Calculated properties

| formula | symmetry | method | result |
|---|---|---|---|
| Si₅Ge₇ | Cm, monoclinic | Tersoff (force field) | unit cell volume 515.8 Å³; number of atoms in the cell 24 |
| PbInPt₁₀ | Pmmm, orthorhombic | MACE-MPA-0 (machine-learned potential) | conventional cell volume (12 atoms) 199.4 Å³ |
| K2CaSnCl6 | P21/c | r2SCAN+rVV10 | volume of the conventional unit cell 575.4 Å³; number of atoms in the cell 20 |
| CdCs₂O₂ | I4/mmm, tetragonal | r2SCAN+rVV10 | volume of the conventional unit cell 273.9 Å³; number of formula units Z 2 |
| AuAsS | Pca2₁, orthorhombic | r2SCAN+rVV10 | unit cell volume (Z = 4) 262.3 Å³; volume per atom 21.86 Å³ |
| Li₃NaH₄ | Pmmm, orthorhombic | PET-OMat-S (machine-learned potential) | unit-cell volume 76.89 Å³; number of formula units Z 1; volume per atom 9.611 Å³ |
| KAuO | I4/mmm | DFT-PBE | unit cell volume (Z = 8) 547.9 Å³ |
| KScTe2O8 | C2/c | DFT-r2SCAN | volume of the unit cell (Z = 4) 591.4 Å³ |
| Al₃NO₇ | R3m, rhombohedral | DFT-r2SCAN | unit-cell volume (hexagonal axes, 33 atoms) 337.9 Å³; volume per atom 10.24 Å³ |
| Ag₄EuSb₂ | R3̄m, rhombohedral | DFT-r2SCAN | volume of the unit cell (hexagonal axes) 477.8 Å³; number of atoms in the cell 21 |
| P2SeS | Cc | r2SCAN+D4 | conventional cell volume 930.6 Å³; number of atoms in the cell 32 |
| MgNaAs | P4/nmm, tetragonal | DFT-PBEsol | unit cell volume (6 atoms) 136.3 Å³ |
| Cs2Rb2BeP2 | R-3m | PET-OMAD-S (machine-learned potential) | unit cell volume (hexagonal axes, 21 atoms) 776.3 Å³ |
| Ta₄As₅P₃ | P1, triclinic | DFT-HSE06 | volume of the conventional unit cell (12 atoms) 204.0 Å³; volume per atom 17.00 Å³ |
| VK₂Si₂O₇ | C2/c, monoclinic | PBE+U | conventional cell volume (Z = 4) 624.5 Å³ |
| Nb₆C | P1̄, triclinic | DFT-r2SCAN | unit cell volume (Z = 10) 1148 Å³ |